DFT results

Compound & Space group & Method & Result \\
\hline
Mg$_{2}$PbSnTe$_{4}$ & Pmm2 & MACE-MPA-0 (machine-learned potential) & cell volume 245.0 Å³; number of formula units Z 1 \\
LiNi2Si3 & I41/amd & DFT-PBE & conventional cell volume (Z = 4) 280.1 Å³ \\
SrPdAu$_{4}$ & F$\bar{4}$3m & MS0 & volume of the conventional unit cell (Z = 4) 466.6 Å³ \\
HgIBr & Pnma & rev-vdW-DF2 & volume of the conventional unit cell 430.4 Å³; number of atoms in the cell 12 \\
LiLaMgSb$_{2}$ & P3m1 & DFT (r2SCAN) & unit cell volume (5 atoms) 143.8 Å³; volume per atom 28.75 Å³ \\
ZrGeO$_{4}$ & Cm & PBEsol+U & unit-cell volume 313.6 Å³; number of atoms in the cell 24 \\
Al$_{8}$AsP$_{3}$Sb$_{4}$ & C2 & DFT (r2SCAN) & unit cell volume 797.1 Å³; number of atoms in the cell 32 \\
Ba$_{2}$AgGe & Pmmn & DFT-PBE & unit cell volume (Z = 2) 282.9 Å³; volume per atom 35.36 Å³ \\